{"formula": "HfO2 covered by largely disordered CdCu", "xc": "r²SCAN with HSE06 band edges", "remark": "a learned potential made the glass; doubtful", "hole Schottky barrier [eV]": 3.949}
{"formula": "Zn3Ag2Cu", "sg": "C2/m", "xc": "r²SCAN", "unscreened intraband plasma energy [eV]": 8.51, "smallest principal Drude plasma energy ħω_p [eV]": 8.25, "energy of the lowest-lying plasmon [eV]": 9.78, "LSPR quality factor −ε′/ε″ (λ = 633 nm)": 1.2, "absorptance averaged over the solar spectrum in the opaque limit [%]": 20, "fraction of daylight transmitted by a 10-nm-thick film [%]": 27}
{"formula": "PbIF", "sg": "P4/nmm", "xc": "r²SCAN+rVV10", "K0 [GPa]": 27}
{"formula": "rock-salt CaTe", "sg": "Fm-3m", "case": "at 1.5 GPa", "xc": "PET-OMat-S+D3(BJ) (machine-learned potential)", "enthalpy per atom referenced to the NiAs-type polymorph [meV per atom]": -47.57}
{"formula": "BaCaVO9P2", "sg": "P21/c", "xc": "r²SCAN+U", "phonon free energy Fph(50 K) [meV per atom]": 84, "phonon free energy Fph(100 K) [meV per atom]": 83, "phonon free energy Fph(200 K) [meV per atom]": 73, "phonon free energy Fph(298 K) [meV per atom]": 58, "phonon free energy Fph(600 K) [meV per atom]": -23, "phonon free energy Fph(1000 K) [meV per atom]": -183}
{"formula": "Ag2BiS3", "sg": "P-1", "xc": "r²SCAN", "elastic constant C24 [GPa]": 2.9, "elastic constant C25 [GPa]": 7.3, "elastic constant C26 [GPa]": 8.5, "elastic constant C34 [GPa]": -2.4, "elastic constant C35 [GPa]": 4.2, "elastic constant C36 [GPa]": 12.1}
{"formula": "Ba2CaP2", "sg": "P21/c", "xc": "r²SCAN + spin-orbit coupling", "electrical conductivity per relaxation time σ/τ of the undoped material in its most conductive direction at 900 K [×10¹⁸ per Ω m s]": 0.00024, "intrinsic conductivity per relaxation time σ/τ at 900 K along the second most conductive axis [×10¹⁸ per Ω m s]": 9.6e-05, "electrical conductivity divided by relaxation time (undoped, third-best conducting axis, 900 K) [×10¹⁸ per Ω m s]": 8.5e-05}
{"formula": "Ga3AlAsP3", "sg": "Pmm2", "xc": "HSE06", "highest phonon frequency at q = 0 for the cell used in the calculation [1/cm]": 427.8}
{"formula": "Sc2EuSe4", "sg": "Pnma", "xc": "r²SCAN shifted to the HSE06 gap", "calculated absorption onset energy minus bandgap [eV]": 0.00, "direct optical absorption coefficient α at λ = 589 nm [per μm]": 13, "limiting efficiency of a 0.5-micrometre-thick solar cell based on the direct absorption spectrum [%]": 32.2}
{"formula": "PrCd(100) (Pm-3m)/SrO2(001) (I4/mmm) interface", "xc": "r²SCAN+rVV10 with HSE06 band edges", "remark": "this method failed a lab check: a barrier's change between two metals on one substrate; 4f levels left out", "electron Schottky barrier [eV]": 0.33, "hole Schottky barrier [eV]": 4.38}
{"formula": "RhLuLiSb", "sg": "F-43m", "case": "on the lattice of LiScRhSb", "xc": "r²SCAN+SOC", "hole effective mass mh* harmonically averaged over directions [mₑ]": 0.270}
{"formula": "CaTaO2N", "sg": "I4/mcm", "xc": "r²SCAN", "first-neighbor distance r(Ta–O) [angstrom]": 2.01, "first-neighbor distance r(Ta–N) [angstrom]": 2.04, "first-neighbor distance r(Ca–O) [angstrom]": 2.46}
{"formula": "GaNi2Mg", "sg": "P42/mmc", "xc": "r²SCAN+rVV10", "DOS within ~0.4 eV of EF [states/eV per atom]": 0.515}
{"formula": "I-42d AgGaS2(101) on I-42d AgAlS2(101)", "xc": "r²SCAN+rVV10 with HSE06 band edges", "remark": "not checked against measurements", "band offset VBM(AgGaS2) − VBM(AgAlS2) [eV]": 0.34, "band offset CBM(AgGaS2) − CBM(AgAlS2) [eV]": -0.58}
{"formula": "ordered PtSe0.5S1.5", "sg": "C2/m", "case": "at 600 K", "xc": "r²SCAN+rVV10", "median group velocity vg of the heat carriers in the most thermally resistive direction [km/s]": 0.98, "median τ of heat-carrying phonons along the direction of lowest κ [ps]": 52}
{"formula": "amorphous Ta67N33", "xc": "r²SCAN", "remark": "a learned potential made the glass", "density [g/cm^3]": 14.62, "average coordination number Z": 10.3, "average bond distance [angstrom]": 2.729, "ΔE_form [eV atom⁻¹]": -0.609}
{"formula": "RaCuFeF7", "sg": "C2", "xc": "r²SCAN+U", "energy above hull (E_hull) [meV per atom]": 0.0, "density [g/cm^3]": 5.82, "E_form (SOC) [eV atom⁻¹]": -2.890}
{"formula": "ordered Hf0.75Zr0.25S2", "sg": "C2/m", "xc": "r²SCAN", "wavenumber of the lowest-lying optical phonon at the Brillouin zone centre (negative if imaginary) [1/cm]": 55.19, "lattice thermal conductivity at room temperature, averaged over x, y and z [W m-1 K-1]": 3.643, "isotopically pure lattice thermal conductivity κ_pure at room temperature, averaged over x, y and z [W m-1 K-1]": 3.657}
{"formula": "FeNaF3", "sg": "Cmcm", "xc": "r²SCAN+U", "formation energy [eV atom⁻¹]": -2.72}
{"formula": "GaN", "case": "(N_{i}–S_{N}) defect complex", "xc": "r²SCAN", "E_bind (S_{N}[+] + N_{i}[0] → (S_{N}–N_{i})[+], > 0 is attractive) [eV]": -0.72, "E_bind (S_{N}[+] + N_{i}[-] → (S_{N}–N_{i})[0], > 0 is attractive) [eV]": 0.69}
{"formula": "RhAg2F6", "sg": "P21/c", "xc": "r²SCAN", "calculated band gap [eV]": 0.00}
{"formula": "r-BN", "sg": "R3m", "case": "+1.5% biaxial strain in the (0001) plane, other dimensions held", "xc": "HSE06+BSE", "binding energy of the lowest Q = 0 exciton [eV]": 0.822, "excitation energy of the lowest-lying bright excitonic state [eV]": 5.091, "refractive index at λ = 589 nm from the Bethe–Salpeter equation": 2.225, "lab value": "unstrained BN (hexagonal, P63/mmc): exciton binding energy 130 meV; unstrained BN (zincblende, F-43m): refractive index 2.1"}
{"formula": "Sc8As3PTe4", "sg": "R-3m", "xc": "r²SCAN", "DOS at EF [per eV per atom]": 0.47}
{"formula": "BiAgCs2Br6", "sg": "Fm-3m", "case": "(100) surface plane, terminated by half a plane of Cs2Br2, with AgBiBr4 beneath", "xc": "r²SCAN+rVV10", "depth of empty surface states below the conduction band minimum [eV]": 0.11, "isotropic part of the surface stress tensor (positive for tension) [N/m]": 0.3}